{"formula": "ordered Cd0.5Zn0.5S", "sg": "Pmn21, no. 31", "xc": "r²SCAN+rVV10, harmonic", "softest cell-doubling zone-boundary phonon in r2SCAN (imaginary frequencies given as negative) [cm-1]": 32, "highest optical phonon frequency at the Gamma point calculated with r2SCAN without LO/TO splitting [cm-1]": 327, "lowest zone-center optical phonon frequency from r2SCAN (imaginary modes shown as negative) [cm-1]": 46, "average phonon frequency ⟨ω⟩ calculated with r2SCAN [cm-1]": 195, "DFT-r2SCAN zero point energy [meV atom⁻¹]": 36.2, "upper edge divided by lower edge of the lowest-frequency gap in the r2SCAN phonon spectrum (set to 1 without a gap)": 1.31}